{"formula": "ZnHg3S2Te2", "sg": "R3m", "xc": "LDA", "unit cell volume (hexagonal axes) [Å³]": 659.2, "number of formula units Z": 3, "volume per atom [Å³]": 27.47}
{"formula": "cubic gallium(III) nitride", "xc": "r²SCAN+D4", "volume of the unit cell (Z = 4) [Å³]": 90.54}
{"formula": "CoFe2F6", "sg": "C2/m, #12", "xc": "r²SCAN+U", "unit-cell volume [Å³]": 212.4, "number of formula units Z": 2}
{"formula": "Zr7Ta8VC16", "sg": "P-1, #2", "xc": "r2SCAN", "conventional cell volume (Z = 1) [Å³]": 378.2}
{"formula": "HfSnPt2Se8", "sg": "P2/m, #10", "xc": "vdW-DF-cx", "volume of the unit cell [Å³]": 281.7, "number of formula units Z": 1, "volume per atom [Å³]": 23.48}
{"formula": "Ca8Pd", "sg": "Fm-3m, #225", "xc": "HSE06", "unit cell volume [Å³]": 1457, "number of formula units Z": 4, "volume per atom [Å³]": 40.46}
{"formula": "Na4TeO5", "sg": "P-1, #2", "xc": "PBE", "volume of the unit cell (20 atoms) [Å³]": 256.4, "volume per atom [Å³]": 12.82}
{"formula": "Bi4Ga2S9", "sg": "P-3c1", "xc": "HSE06+D3", "volume of the unit cell [Å³]": 694.5, "number of atoms in the cell": 30, "volume per atom [Å³]": 23.15}
{"formula": "CdCl2-type nickel(II) chloride", "sg": "R-3m, #166", "xc": "rev-vdW-DF2", "unit cell volume (hexagonal axes, Z = 3) [Å³]": 175.4}
{"formula": "In4TeSeS2", "sg": "P3m1, #156", "xc": "PBE+D3(BJ)", "conventional cell volume [Å³]": 232.2, "number of formula units Z": 1}
{"formula": "Ca4FeO5", "sg": "I4/m, #87", "xc": "PBEsol", "volume of the unit cell (20 atoms) [Å³]": 253.1}
{"formula": "CsTcI6", "sg": "R-3m", "xc": "PBEsol", "unit-cell volume (hexagonal axes, 24 atoms) [Å³]": 992.9}
{"formula": "Ho3Cu4Sn4", "sg": "Immm, #71", "xc": "r2SCAN", "volume of the conventional unit cell (Z = 2) [Å³]": 445.3}
{"formula": "Cr3Si-type Nb3Pt", "xc": "r2SCAN", "conventional cell volume [Å³]": 138.1, "number of atoms in the cell": 8}
{"formula": "B2 RuGa", "xc": "SCAN", "cell volume V (Z = 1) [Å³]": 26.53, "volume per atom [Å³]": 13.27}
{"formula": "YCu2Zn", "sg": "P63/mmc, #194", "xc": "r2SCAN", "cell volume V (Z = 2) [Å³]": 136.2}